DFT results

Li₃PmTb₂Se₆ [C2/m, no. 12] by r2SCAN meta-GGA -> hole mass (normal to the ab plane) 0.34 m_e, hole mass (along b) 1.9 m_e, hole mass (along a) 1.9 m_e
Sr₂CeTcO₆ [P2₁/c, no. 14] by r2SCAN meta-GGA -> hole mass (along b) 1.2 m_e, hole mass (along a) 1.6 m_e
Mg2VO2(BO3) [Pbam] by r2SCAN+U -> hole mass (along c) 3.6 m_e
CaLaAsSe [R3m] by r2SCAN+rVV10 -> hole mass (in the ab plane) 0.92 m_e, hole mass (along c) 0.90 m_e
CaAl₂SiO₆ [P2₁/c, no. 14] by r2SCAN meta-GGA -> hole mass (along b) 1.9 m_e, hole mass (along c) 5.0 m_e
Ca₂YPaO₆ [R3, no. 146] by r2SCAN meta-GGA -> hole mass (in the ab plane) 2.3 m_e, hole mass (along c) 2.6 m_e
BaCu₈Mg₂V₆O₂₆ [Pm, no. 6] by r2SCAN meta-GGA -> hole mass (along b) 1.5 m_e, hole mass (along a) 4.1 m_e, hole mass (normal to the ab plane) 29 m_e
NaCu2AsS4 [I-42m] by r2SCAN meta-GGA -> hole mass (in the ab plane) 1.1 m_e, hole mass (along c) 0.69 m_e
In₄Se₃S [Pmn2₁, no. 31] by r2SCAN+rVV10 -> hole mass (along c) 0.52 m_e, hole mass (along b) 0.74 m_e, hole mass (along a) 0.85 m_e
NaVP₂S₆ [Fdd2, no. 43] by r2SCAN meta-GGA -> hole mass (along b) 6.5 m_e, hole mass (along a) 9.8 m_e, hole mass (along c) 15 m_e
YMg₂PaS₆ [R3, no. 146] by r2SCAN meta-GGA -> hole mass (in the ab plane) 2.9 m_e, hole mass (along c) 2.7 m_e
argentic fluoride (AgF₂) [Immm, no. 71] by r2SCAN+rVV10 -> hole mass (along a) 3.2 m_e, hole mass (along c) 4.5 m_e, hole mass (along b) 6.2 m_e
TlCaRhF₆ [Imma, no. 74] by r2SCAN meta-GGA -> hole mass (along a) 1.6 m_e, hole mass (along b) 35 m_e, hole mass (along c) 42 m_e
C30H28S2 [P-1] by r2SCAN+rVV10 -> hole mass (at 17° from the normal to the ac plane) 1.1 m_e, hole mass (at 17° from a) 8.5 m_e
ScAlSe₃ [Ama2, no. 40] by r2SCAN+rVV10 -> hole mass (along a) 0.25 m_e, hole mass (along c) 1.2 m_e, hole mass (along b) 5.6 m_e
BaTm₂NiO₅ [Immm, no. 71] by r2SCAN+U -> hole mass (along a) 0.65 m_e, hole mass (along c) 3.6 m_e, hole mass (along b) 8.3 m_e
RbAgThCl₆ [P3̄1c, no. 163] by r2SCAN+rVV10 -> hole mass (in the ab plane) 31 m_e
Rb₂ZrW₃O₁₂ [R3̄m, no. 166] by r2SCAN meta-GGA -> hole mass (in the ab plane) 4.7 m_e, hole mass (along c) 1.6 m_e
Cs₃Tl₃CuBr₈ [C2/m, no. 12] by r2SCAN+rVV10 -> hole mass (along b) 1.1 m_e, hole mass (at 6° from c) 1.3 m_e, hole mass (at 6° from the normal to the bc plane) 7.7 m_e
SrIn₂SnBr₆ [R3, no. 146] by r2SCAN+rVV10 -> hole mass (in the ab plane) 1.2 m_e, hole mass (along c) 3.1 m_e
NaCe₂TaO₆ [P2₁/c, no. 14] by r2SCAN+U -> hole mass (at 7° from c) 48 m_e
CsNaAsH [P3m1] by r2SCAN+rVV10 -> hole mass (in the ab plane) 1.5 m_e, hole mass (along c) 5.4 m_e
Na₂LaReN₄ [Pmn2₁, no. 31] by r2SCAN meta-GGA -> hole mass (along a) 1.9 m_e, hole mass (along c) 4.9 m_e, hole mass (along b) 5.8 m_e
alpha-osmium tetraphosphide by r2SCAN meta-GGA -> hole mass (at 19° from c) 0.38 m_e, hole mass (at 19° from the normal to the bc plane) 0.76 m_e, hole mass (along b) 1.4 m_e
Co₃(P₂O₇)₂ [P2₁/c, no. 14] by r2SCAN+U -> hole mass (along a) 1.1 m_e, hole mass (along b) 32 m_e
RbScW2O8 [P-3m1] by r2SCAN meta-GGA -> hole mass (in the ab plane) 3.1 m_e, hole mass (along c) 3.3 m_e
TlIn₂PaCl₈ [P2/m, no. 10] by r2SCAN+rVV10 -> hole mass (at 3° from the normal to the ab plane) 3.1 m_e, hole mass (along b) 5.7 m_e, hole mass (at 3° from a) 20 m_e
Cs₃VOF₅ [I4mm, no. 107] by r2SCAN+U -> hole mass (in the ab plane) 43 m_e
Mn₂TeS₆ [C2/m, no. 12] by r2SCAN+rVV10 -> hole mass (at 2° from the normal to the ab plane) 0.60 m_e, hole mass (along b) 1.7 m_e, hole mass (at 2° from a) 3.0 m_e
RbHgF₂ [Pm, no. 6] by r2SCAN meta-GGA -> hole mass (along b) 0.93 m_e, hole mass (at 8° from a) 3.7 m_e, hole mass (at 8° from the normal to the ab plane) 17 m_e
CsNaTiF₆ [Pbcm, no. 57] by r2SCAN meta-GGA -> hole mass (along c) 4.7 m_e
Na₃Sc₃ZrS₈ [R3̄m, no. 166] by r2SCAN meta-GGA -> hole mass (in the ab plane) 0.48 m_e, hole mass (along c) 11 m_e